{"formula": "CuSbSe", "sg": "Pnma, no. 62", "xc": "r2SCANh", "magnetic moment [μB/formula unit]": 0.00}
{"formula": "AlCrFeRu", "sg": "F-43m, no. 216", "xc": "WC", "remark": "another spin order may be lower", "magnetic moment [μB/formula unit]": 0.99}
{"formula": "AuNTiV2", "sg": "P4/mmm, no. 123", "xc": "r2SCAN", "magnetic moment [μB/formula unit]": 0.00}
{"formula": "GeNbS4", "sg": "C2/m", "xc": "r2SCAN", "magnetic moment [μB/formula unit]": 0.00}
{"formula": "BLaMoO6", "sg": "P21, no. 4", "xc": "HSE06", "magnetic moment [μB/formula unit]": 0.00}
{"formula": "B4MnTa3", "sg": "Pmm2, no. 25", "xc": "PBEsol", "remark": "another spin order may be lower", "magnetic moment [μB/formula unit]": 1.80}
{"formula": "Cs4K2CuSi2O8", "sg": "P42/mnm", "xc": "r2SCAN", "remark": "the magnetic order is undecided", "magnetic moment [μB/formula unit]": 1.00}
{"formula": "CaCuLuS3", "sg": "R3m, no. 160", "xc": "HSEsol", "magnetic moment [μB/formula unit]": 0.00}
{"formula": "P2Sr3", "sg": "I-42d, no. 122", "xc": "r2SCAN", "magnetic moment [μB/formula unit]": 0.00}
{"formula": "Li4O4Si", "sg": "R3m, no. 160", "xc": "HSE06", "magnetic moment [μB/formula unit]": 0.00}
{"formula": "Ge4O12Sr2Zr", "sg": "P4/nbm, no. 125", "xc": "r2SCAN", "magnetic moment [μB/formula unit]": 0.00}
{"formula": "O5Y2Zr", "sg": "Pnma, no. 62", "xc": "r2SCAN", "magnetic moment [μB/formula unit]": 0.00}
{"formula": "full-Heusler Co2CrGe", "xc": "LDA", "magnetic moment [μB/formula unit]": 3.88}
{"formula": "BaGd2O4", "sg": "Pnma", "xc": "PBE+U", "magnetic moment [μB/formula unit]": 0.00}
{"formula": "Cs4O4RbV", "sg": "I41/a, no. 88", "xc": "r2SCAN+rVV10", "magnetic moment [μB/formula unit]": 0.00}
{"formula": "Co2Fe3Ni7", "sg": "P-4m2, no. 115", "xc": "PW91", "remark": "another spin order may be lower", "magnetic moment [μB/formula unit]": 16.07}
{"formula": "FePS4", "sg": "I222, no. 23", "xc": "r2SCAN+rVV10", "magnetic moment [μB/formula unit]": 0.00}
{"formula": "Mo11P", "sg": "P-3m1, no. 164", "xc": "r2SCAN", "magnetic moment [μB/formula unit]": 0.00}
{"formula": "Ba10Bi4O3", "sg": "I4/mmm, no. 139", "xc": "r2SCAN", "magnetic moment [μB/formula unit]": 0.00}
{"formula": "Mn2Na3O6Sb", "sg": "C2/m, no. 12", "xc": "PBE", "magnetic moment [μB/formula unit]": 0.00}
{"formula": "F6SrTi", "sg": "R-3, no. 148", "xc": "PBE0", "magnetic moment [μB/formula unit]": 0.00}
{"formula": "CrMgO6Si2", "sg": "P21/c, no. 14", "xc": "r2SCAN+U", "magnetic moment [μB/formula unit]": 0.00}
{"formula": "Ca4GdO(BO3)3", "sg": "Cm", "xc": "LDA", "remark": "in its own antiferromagnetic order", "magnetic moment [μB/formula unit]": 0.00}
{"formula": "Mg2PSb3Si2", "sg": "C2, no. 5", "xc": "HSE06", "magnetic moment [μB/formula unit]": 0.00}
{"formula": "Nb8Zr", "sg": "R-3, no. 148", "xc": "r2SCAN", "magnetic moment [μB/formula unit]": 0.00}
{"formula": "cubic RbNiF3", "sg": "Pm-3m", "xc": "r2SCAN+U", "magnetic moment [μB/formula unit]": 0.00}
{"formula": "RuNiGe", "sg": "P4/nmm", "xc": "HSE06", "remark": "another spin order may be lower", "magnetic moment [μB/formula unit]": 1.84}
{"formula": "epsilon-CoSi", "xc": "r2SCAN", "magnetic moment [μB/formula unit]": 0.00}
{"formula": "GeTe4Tm2", "sg": "C2/m, no. 12", "xc": "r2SCAN+rVV10", "remark": "4f moments left out", "magnetic moment [μB/formula unit]": 0.00}
{"formula": "CoPt4", "sg": "I4/m, no. 87", "xc": "rVV10", "magnetic moment [μB/formula unit]": 3.13}
{"formula": "PaMg2", "sg": "I4/mmm", "xc": "r2SCAN", "remark": "the magnetic order is undecided", "magnetic moment [μB/formula unit]": 1.10}
{"formula": "Mo2NbTa", "sg": "Fm-3m, no. 225", "xc": "r2SCAN", "magnetic moment [μB/formula unit]": 0.00}